Calculated properties

Q: What does DFT (PBE) give for orthorhombic FeCo₂B (Pmc2₁, no. 26)?
A: The total magnetic moment per formula unit is 4.43 μB.

Task: estimate the DFT (r2SCAN) result for cubic Ac₂Ge₂O₇ (Fd3̄m, no. 227).
Answer: total magnetic moment per formula unit 0.00 μB

Task: estimate the DFT (r2SCAN) result for FeGe4As (P3m1).
Answer: total magnetic moment per formula unit 0.00 μB

Task: estimate the DFT (LDA) result for hexagonal Nb₄VSe₈ (P6₃/mmc, no. 194) (remark: other calculations of this phase find no net moment).
Answer: total magnetic moment per formula unit 1.69 μB

Task: estimate the r2SCAN+rVV10 result for orthorhombic Cs₂NaGaP₂ (Ibam, no. 72).
Answer: total magnetic moment per formula unit 0.00 μB

Task: estimate the DFT (r2SCAN) result for tetragonal ScAg₂In₄ (P4/mmm, no. 123).
Answer: total magnetic moment per formula unit 0.00 μB

Task: estimate the DFT (r2SCAN) result for orthorhombic Ti₂AuIn (Pmmm, no. 47).
Answer: total magnetic moment per formula unit 0.00 μB

Task: estimate the r2SCAN+rVV10 result for hexagonal NbP (P6₃/mmc, no. 194).
Answer: total magnetic moment per formula unit 0.00 μB

Task: estimate the rev-vdW-DF2 result for Ga2V3S6 (R32).
Answer: total magnetic moment per formula unit 0.00 μB

Q: What does HSEsol give for tetragonal Li₂BaTe₂ (I4/mmm, no. 139)?
A: The total magnetic moment per formula unit is 0.00 μB.

Q: What does r2SCAN+rVV10 give for CuHgZnBeAlTe5 (C2)?
A: The total magnetic moment per formula unit is 0.00 μB.

Q: What does DFT (r2SCAN) give for cubic Au₃Pb (Pm3̄m, no. 221)?
A: The total magnetic moment per formula unit is 0.00 μB.